Calculated properties

r²SCAN+rVV10 gives B6C12N7 (R-3c) a volume of the unit cell (hexagonal axes, 300 atoms) of 2652 Å³.